Computed values

Task: estimate the DFT (r2SCAN) result for LiCaBi (Pnma).
Answer: crystal density 5.44 g cm⁻³, decomposition energy ΔEd (compound minus competing phases) -79 meV/atom and cohesion energy 2.95 eV atom⁻¹

Q: What does DFT (r2SCAN) give for tetragonal RhCdH (P4/mmm)?
A: The crystal density is 9.74 g cm⁻³, the cohesion energy is 3.04 eV atom⁻¹ and the density of states at the Fermi level is 0.31 per eV per atom.

Task: estimate the DFT (r2SCAN) result for CoPd2S4 (Fd-3m).
Answer: crystal density 5.58 g cm⁻³, decomposition energy ΔEd (compound minus competing phases) 111 meV/atom, cohesion energy 3.89 eV atom⁻¹ and density of states at the Fermi level 0.41 per eV per atom

Q: What does DFT (r2SCAN) give for trigonal CsYHg₂Cd₂ (P-3m1)?
A: The crystal density is 7.31 g cm⁻³, the decomposition energy ΔEd (compound minus competing phases) is 38 meV/atom, the cohesion energy is 1.63 eV atom⁻¹ and the density of states at the Fermi level is 0.54 per eV per atom.

Q: What does DFT-PBE give for tetragonal LiAuS (P4₂/ncm)?
A: The crystal density is 6.79 g cm⁻³ and the cohesion energy is 3.29 eV atom⁻¹.

Task: estimate the DFT-PBE result for cubic Lu₃GeN (Pm-3m).
Answer: crystal density 10.50 g cm⁻³, decomposition energy ΔEd (compound minus competing phases) 191 meV/atom, cohesion energy 5.23 eV atom⁻¹ and density of states at the Fermi level 0.58 per eV per atom

Task: estimate the r²SCAN+U result for tetragonal FeCrO₄ (I4₁md).
Answer: crystal density 4.92 g cm⁻³, decomposition energy ΔEd (compound minus competing phases) 127 meV/atom and density of states at the Fermi level 0.21 per eV per atom

Task: estimate the DFT (r2SCAN) result for tetragonal TiGeO₄ (I4₁md).
Answer: crystal density 5.17 g cm⁻³, decomposition energy ΔEd (compound minus competing phases) 50 meV/atom and cohesion energy 5.84 eV atom⁻¹

Q: What does DFT (r2SCAN) give for HgIn2S4 (Fd-3m)?
A: The crystal density is 5.66 g cm⁻³, the decomposition energy ΔEd (compound minus competing phases) is -27 meV/atom and the cohesion energy is 3.08 eV atom⁻¹.
Measurements on it find a density of 5.79 g/cm³ (spinel).

Task: estimate the DFT (r2SCAN) result for orthorhombic SrCaOs₄As₄ (Cmmm).
Answer: crystal density 10.20 g cm⁻³, decomposition energy ΔEd (compound minus competing phases) 225 meV/atom, cohesion energy 5.16 eV atom⁻¹ and density of states at the Fermi level 0.38 per eV per atom

Task: estimate the r²SCAN+U result for NaV2O4 (C2/c).
Answer: crystal density 3.80 g cm⁻³ and decomposition energy ΔEd (compound minus competing phases) 44 meV/atom

Task: estimate the DFT (r2SCAN) result for cubic NaIrHgH₆ (F-43m).
Answer: crystal density 8.16 g cm⁻³ and cohesion energy 2.62 eV atom⁻¹

Q: What does r²SCAN+rVV10 give for monoclinic ordered MnSe₀.₄S₀.₆ (C2)?
A: The crystal density is 3.93 g cm⁻³, the decomposition energy ΔEd (compound minus competing phases) is 14 meV/atom and the cohesion energy is 4.21 eV atom⁻¹.

Q: What does DFT-PBE give for CsAu3Sn4 (P-3m1)?
A: The crystal density is 8.43 g cm⁻³, the decomposition energy ΔEd (compound minus competing phases) is 52 meV/atom, the cohesion energy is 3.01 eV atom⁻¹ and the density of states at the Fermi level is 0.45 per eV per atom.

Task: estimate the r²SCAN+rVV10 result for hexagonal ScRuAs (P-62m).
Answer: crystal density 7.64 g cm⁻³, decomposition energy ΔEd (compound minus competing phases) -4 meV/atom, cohesion energy 5.73 eV atom⁻¹ and density of states at the Fermi level 0.31 per eV per atom

Q: What does DFT (r2SCAN) give for orthorhombic BaZnF₄ (Cmc2₁)?
A: The crystal density is 5.21 g cm⁻³ and the cohesion energy is 4.58 eV atom⁻¹.